DFT results

Crystal & Symmetry & Theory & Remark & Result \\
\hline
Ba3 Li4 Sn8 & #12 & HSE06 + SOC & - & lowest principal conductivity over scattering time at 300 K without doping 24 ×10¹⁸ per Ω m s; lowest principal conductivity over scattering time at 600 K without doping 24 ×10¹⁸ per Ω m s; lowest principal conductivity over scattering time at 900 K without doping 26 ×10¹⁸ per Ω m s \\
C16H8Cl2Cu2N4O2 & P-1 & r²SCAN + SOC & The undoped crystal's own electrons and holes change the coefficient by 10 μV/K or more up to 10¹⁹ per cm³ at 300 K, up to 10²⁰ at 600 K and up to 10²¹ at 900 K, and the second set's often at heavier doping and lower temperature too. Those values hang on the gap, and on giving electrons and holes the same relaxation time. r2SCAN usually makes a gap too narrow. HSE06 gives these bands a gap of 0.80 eV; The holes are so heavy that they may hop rather than move in bands, which the calculation assumes & lowest principal conductivity over scattering time at 300 K without doping 0.0075 ×10¹⁸ per Ω m s; lowest principal conductivity over scattering time at 600 K without doping 0.075 ×10¹⁸ per Ω m s; lowest principal conductivity over scattering time at 900 K without doping 0.14 ×10¹⁸ per Ω m s \\
Bi3 In1 Se8 Sn2 & #12 & r²SCAN + SOC & The undoped crystal's own electrons and holes change the coefficient by 10 μV/K or more up to 10²⁰ per cm³ at 300 K, up to 10²⁰ at 600 K and up to 10²¹ at 900 K, and the second set's often at heavier doping and lower temperature too. Those values, of which some even have their sign reversed, hang on the gap, and on giving electrons and holes the same relaxation time. r2SCAN usually makes a gap too narrow. HSE06 gives these bands a gap of 0.08 eV & lowest principal conductivity over scattering time at 300 K without doping 0.37 ×10¹⁸ per Ω m s; lowest principal conductivity over scattering time at 600 K without doping 0.68 ×10¹⁸ per Ω m s; lowest principal conductivity over scattering time at 900 K without doping 0.87 ×10¹⁸ per Ω m s \\
cadmium sulphide & #160 & r²SCAN + SOC & - & intrinsic a-axis conductivity per unit relaxation time (σa/τ) at T = 900 K 0.00032 ×10¹⁸ per Ω m s; conductivity-to-relaxation-time ratio (undoped, c direction, 900 K) 0.00032 ×10¹⁸ per Ω m s \\